DFT results

crystal & symmetry & theory & result \\
\hline
orthorhombic Ni$_6$AlB$_2$ & #71 & DFT-r2SCAN & elastic tensor component C$_{44}$ 87.1 GPa; elastic tensor component C$_{55}$ 87.9 GPa; elastic tensor component C$_{66}$ 129 GPa \\
monoclinic Mg$_2$Ni$_7$ & #12 & DFT-r2SCAN & elastic tensor component C$_{44}$ 60.4 GPa; elastic tensor component C$_{55}$ 70.1 GPa; elastic tensor component C$_{66}$ 70.9 GPa; elastic tensor component C$_{15}$ -20.3 GPa; elastic tensor component C$_{25}$ 11.9 GPa; elastic tensor component C$_{35}$ -12.0 GPa \\